Task: estimate the MACE-MPA-0+D3(BJ) (machine-learned potential) result for Pb3ZrHf2O9 (space group Amm2).
Answer: unit cell volume (Z = 2) 436.7 Å³ and volume per atom 14.56 Å³

Q: What does r²SCAN give for ZnCN2 (space group I-42d)?
A: The unit-cell volume (Z = 8) is 417.7 Å³.

Task: estimate the LAK result for diamond-cubic Ge (space group Fd-3m).
Answer: cell volume 194.3 Å³ and number of atoms in the cell 8

Q: What does r2SCAN+D3(BJ) give for S (space group P3221)?
A: The cell volume V is 214.5 Å³, the number of atoms in the cell is 9 and the volume per atom is 23.83 Å³.

Q: What does PET-OMAD-S (machine-learned potential) give for PtPdZn2 (space group Cmcm)?
A: The unit cell volume is 221.1 Å³, the number of atoms in the cell is 16 and the volume per atom is 13.82 Å³.

Task: estimate the PET-OMat-S (machine-learned potential) result for Ti3Al3CN5 (space group P3m1).
Answer: unit cell volume (Z = 1) 110.5 Å³

Q: What does r²SCAN give for CsGeF3 (space group P21/m)?
A: The unit cell volume is 227.8 Å³ and the number of atoms in the cell is 10.

Q: What does GGA-PBEsol give for InGa3N4 (space group Cm)?
A: The volume of the conventional unit cell (16 atoms) is 197.5 Å³ and the volume per atom is 12.34 Å³.

Q: What does r²SCAN give for ScIr2 (space group P63/mmc)?
A: The unit cell volume is 198.1 Å³, the number of atoms in the cell is 12 and the volume per atom is 16.51 Å³.

Q: What does r²SCAN give for Sr3IrO6 (space group P21/c)?
A: The volume of the conventional unit cell (Z = 2) is 293.6 Å³.

Q: What does PET-MAD-S 1.6 (machine-learned potential) give for AgAu8Cu6 (space group R-3)?
A: The volume of the conventional unit cell (hexagonal axes, Z = 3) is 739.9 Å³.

Q: What does r²SCAN give for HfTi2PdNi3P4 (space group Pm)?
A: The unit cell volume is 155.7 Å³ and the number of atoms in the cell is 11.